DFT results

1. Bi<sub>2</sub>Te<sub>2</sub>Se (P2/m, #10): MACE-MPA-0+D3(BJ) (machine-learned potential) unit-cell volume 323.1 Å³, number of atoms in the cell 10
2. Ca2BN2Cl (R-3m): HSE06 unit cell volume (hexagonal axes, Z = 3) 318.6 Å³
3. A15 Mo<sub>3</sub>Si: HSE06 volume of the unit cell 114.9 Å³, number of atoms in the cell 8
4. Cu<sub>5</sub>Ca (P6/mmm, #191): LDA cell volume 83.21 Å³, number of atoms in the cell 6
5. Zr<sub>4</sub>As<sub>5</sub> (R-3m, #166): r2SCAN conventional cell volume (hexagonal axes, 27 atoms) 620.7 Å³, volume per atom 22.99 Å³
6. Pt2CrO6 (P42/mnm): r²SCAN+U unit cell volume 188.3 Å³, number of atoms in the cell 18
7. TaZr<sub>4</sub>Hf<sub>3</sub>C<sub>4</sub>N<sub>4</sub> (R-3m, #166): r2SCAN unit cell volume (hexagonal axes, Z = 3) 582.2 Å³, volume per atom 12.13 Å³
8. CuAgSb (I4/mmm, #139): r2SCAN volume of the conventional unit cell (Z = 4) 226.2 Å³
9. SnSSe (Pbcm, #57): PET-OMat-S+D3(BJ) (machine-learned potential) unit cell volume 362.2 Å³, number of formula units Z 4
10. AlMgLa (Imma, #74): r2SCAN unit cell volume (12 atoms) 298.0 Å³, volume per atom 24.83 Å³
11. SiZr<sub>2</sub>TiO<sub>8</sub> (Cmm2, #35): PBEsol volume of the unit cell (Z = 2) 259.5 Å³
12. BaSrTi2O6 (R3m): PBE unit cell volume (hexagonal axes, 30 atoms) 385.3 Å³
13. rock salt RbCl: MS2 conventional cell volume (Z = 4) 286.6 Å³
14. BiHgS<sub>2</sub> (P3m1, #156): PBEsol volume of the conventional unit cell (Z = 1) 109.6 Å³, volume per atom 27.40 Å³
15. HgCdS<sub>2</sub> (R3m, #160): HSE06 volume of the unit cell (hexagonal axes) 308.7 Å³, number of atoms in the cell 12
16. AlIrHf (Pnma, #62): r2SCAN cell volume V (12 atoms) 203.5 Å³